First-principles data

Calculations on CrTa7Nb8S8 (space group P4mm) (j: 0.88, double counting: fixed, bands: pbesol, kelvin: 600) with PBEsol+DMFT at 600 K with J = 0.88 eV and a fixed double counting yield a magnetic ions' share of the states at the poorer edge of the gap by DMFT, taken as 0 if there is no gap or a wide band sets it of 0.00 %.
Calculations on substitutional S on the As site at the Au(001)/GaAs(001) interface (1.56×10¹⁴ cm⁻²) with HSE (remark: a lone dopant may differ; an idealized interface; the same calculation in r2SCAN failed its lab check on Si and Ge) yield an electron barrier of 0.49 eV and a hole barrier of 0.86 eV.